First-principles data

monoclinic RhVS4 [Pc, No. 7] was studied in r²SCAN+rVV10, where its cell volume V equals 217.2 Å³ and its number of formula units Z equals 2. tetragonal Sn2Cd2S3Te [P4mm, No. 99] was studied in r2SCAN meta-GGA, where its cell volume V equals 203.0 Å³ and its number of formula units Z equals 1. Within r2SCAN meta-GGA, wurtz-stannite Cu2CdSiSe4 is found to have a cell volume V (Z = 2) of 358.6 Å³. lautite (CuAsS) was studied in PET-OMAD-S (machine-learned potential), where its cell volume V (Z = 4) equals 226.9 Å³.